Computed values

Formula; Space group; Theory; Result
WPt2Ni; Pmmm; EAM (force field); "unit-cell volume 58.54 Å³; number of atoms in the cell 4"
KLi2Sb; Fm-3m; PBEsol; "unit cell volume 362.2 Å³; number of formula units Z 4; volume per atom 22.64 Å³"
rhombohedral SrO (strontium oxide); R3m; r2SCANh; unit-cell volume (hexagonal axes, Z = 9) 327.2 Å³
rhombohedral As1 Bi3 Ga3 In1; R3m; r2SCAN; conventional cell volume (hexagonal axes, Z = 3) 745.7 Å³
Be3SiAs2Te2; Pmma; r2SCAN+rVV10; volume of the unit cell (16 atoms) 329.1 Å³
tetragonal Cu6 P5 Sr2; I4/mmm; PBE; "volume of the unit cell 418.8 Å³; number of formula units Z 2"
tetragonal Ca5 Se4 Te1; I4/m; WC; "volume of the unit cell 532.0 Å³; number of formula units Z 2"
TiInBr6; R-3; optB88-vdW; unit cell volume (hexagonal axes, 24 atoms) 689.8 Å³
hexagonal Ge3 W5; P63/mcm; PET-MAD-S 1.6 (machine-learned potential); "unit-cell volume 243.5 Å³; number of formula units Z 2"
orthorhombic Cl1 F5 Sr3; Amm2; r2SCAN; "unit cell volume (Z = 2) 291.1 Å³; volume per atom 16.17 Å³"
ThPb; R-3m; BLYP; "cell volume (hexagonal axes) 198.2 Å³; number of atoms in the cell 6"
orthorhombic In1 Mg1 Pt2; Cmcm; r2SCAN; unit-cell volume (16 atoms) 265.8 Å³